{"formula": "AsKSe2", "sg": "Cc, No. 9", "case": "neutral V_Se, Se-rich", "xc": "DFT (r2SCAN)", "formation energy [eV]": 1.04}
{"formula": "S3V", "sg": "Cmcm, No. 63", "case": "under 1 GPa pressure", "xc": "rev-vdW-DF2", "density of states within about 0.2 eV of the Fermi level [states/eV per atom]": 0.371}
{"formula": "GeMgSe4Zn", "sg": "I-4, No. 82", "xc": "DFT (PBEsol)", "lowest optical phonon at the zone centre (negative if imaginary) [cm⁻¹]": 66.02, "mean electronic relative permittivity": 6.694, "long-wavelength refractive index (mean over directions)": 2.587, "birefringence (extraordinary less ordinary index)": 0.060}
{"formula": "Sc2SiTe", "sg": "R-3m", "case": "+1% biaxial strain in the (10-10) plane", "xc": "AM05", "volume [Å³ per atom]": 22.5}
{"formula": "WO2", "sg": "Fm-3m", "case": "temperature: 300", "xc": "r2SCAN+U", "share of the heat-carrying phonons' scattering that is by four-phonon collisions at 300 K by the Boltzmann equation in r2SCAN+U [%]": 1.6, "free path beyond which half of the heat is carried at 300 K by the Boltzmann equation in r2SCAN+U [nm]": 69.8}
{"formula": "Te2V5", "sg": "I4/mmm, No. 139", "case": "in the unit cell of V5Se2", "xc": "PBEsol+DMFT", "largest lasting moment of a d shell in the paramagnet [μB]": 0.259, "largest instantaneous moment of a d shell [μB]": 1.904, "mass enhancement of the quasiparticles": 1.273}
{"formula": "Si3Ge2C3", "sg": "C2", "xc": "DFT (r2SCAN)", "transverse speed of sound in a polycrystal [km/s]": 5.580, "elastic Debye temperature [K]": 774.0}
{"formula": "Bi2ClGaSe4", "sg": "C2/m, No. 12", "xc": "r2SCAN+rVV10", "electrons per atom (filled shells, Se 4p)": 4.4, "band centre from the valence band top (filled shells, Se 4p) [eV]": -2.14, "electrons per atom (filled shells, Cl 3p)": 5.6, "band centre from the valence band top (filled shells, Cl 3p) [eV]": -2.30}